Computed values

r²SCAN predicts that trigonal AlThSi2 (No. 164) has a rigidity modulus of 46 GPa and an E-modulus of 120 GPa. r²SCAN+rVV10 shifted to the HSE06 gap predicts that monoclinic C17H20ClN (No. 4) has a long-wavelength limit of the optical refractive index n∞ of 1.70, a high-frequency dielectric constant ε∞ of 2.88, a refractive index n (λ = 589 nm) of 1.73, a long-wavelength birefringence of 0.099, a birefringence Δn at 589 nm of 0.110 and a constringence of 31. r²SCAN + SOC predicts that holes in LiCaGaN2 (P21/c) has a Seebeck coefficient S at T = 600 K and doping concentration 1e+18 cm⁻³ of 710 μV/K, a Seebeck coefficient S at T = 600 K and doping concentration 1e+19 cm⁻³ of 512 μV/K, a Seebeck coefficient S at T = 600 K and doping concentration 1e+20 cm⁻³ of 317 μV/K and a Seebeck coefficient S at T = 600 K and doping concentration 1e+21 cm⁻³ of 140 μV/K. HSE gives orthorhombic CuAgSbO4 (No. 74) a computed direct gap Eg^dir of 1.82 eV and a computed SOC-corrected band gap of 1.77 eV.